DFT results

Zr₂IrNi₃Si₄ (P4̄m2, #115) was studied in rVV10, where its density of states within about 0.2 eV of the Fermi level equals 0.409 states/eV per atom.